Formula, Space group, Theory, Result
LiC6, "P6/mmm, no. 191", rSCAN, volume of the unit cell (Z = 1) 58.33 Å³; volume per atom 8.333 Å³
ordered PdTe1.25Se0.75, "P3m1, no. 156", PBEsol, cell volume V 265.0 Å³; number of atoms in the cell 12; volume per atom 22.08 Å³